compound & symmetry & method & unit cell volume [Å³] & number of atoms in the cell \\
\hline
Na$_2$PbO$_2$ & P2$_1$2$_1$2$_1$ & PBEsol & 333.7 & 20 \\